Computed values

SevenNet-l3i5 (machine-learned potential) run on Fe3Pt4Cu (space group P4/mmm) finished: unit cell volume (8 atoms) = 112.0 Å³, volume per atom = 14.00 Å³
HSE06 run on NaIn3P2Te2 (space group No. 115) finished: volume of the conventional unit cell (Z = 1) = 250.8 Å³